crystal  symmetry  method  result
Pb₃CdS₄  #123  r²SCAN  conventional cell volume (8 atoms) 202.0 Å³
AgNb₂S₄  #156  r2SCAN+rVV10  volume of the unit cell 131.6 Å³; number of formula units Z 1
CsRbMnHgF₆  #131  PBE+U  cell volume (Z = 2) 360.6 Å³
Cs2PtAs2S6  P-3  r2SCAN+rVV10  cell volume V (Z = 1) 289.2 Å³; volume per atom 26.29 Å³
Pt₄Zn₃Al  #139  optPBE-vdW  cell volume (Z = 2) 237.0 Å³
(SF₃)(BF₄)  #160  PBE+D3  unit-cell volume (hexagonal axes, 27 atoms) 413.4 Å³
MgZn₂Se₃  #156  PBEsol+D3  volume of the conventional unit cell 274.6 Å³; number of atoms in the cell 12
omega-phase Nb  -  HSE  unit-cell volume (3 atoms) 54.71 Å³; volume per atom 18.24 Å³
Li₂HfMoO₆  #146  GGA-PBEsol  unit-cell volume (hexagonal axes) 315.8 Å³; number of formula units Z 3
InGaAsBi  #160  LDA  unit-cell volume (hexagonal axes, Z = 3) 348.4 Å³; volume per atom 29.03 Å³
Al₃InSb₃N  #160  TPSS  volume of the unit cell (hexagonal axes) 593.8 Å³; number of atoms in the cell 24; volume per atom 24.74 Å³
zinc-blende GaP  F-43m  GGA-PBE  cell volume 166.6 Å³; number of atoms in the cell 8
GaSiO3  P-31m  r²SCAN  unit cell volume (Z = 2) 114.2 Å³
PbCN₂  #166  r2SCAN+rVV10  unit cell volume (hexagonal axes, Z = 3) 204.7 Å³
SiGe₅Sb₈  #6  SCAN  unit cell volume 428.6 Å³; number of formula units Z 1
BaCd2O3  Pmmn  r²SCAN  unit-cell volume (12 atoms) 192.6 Å³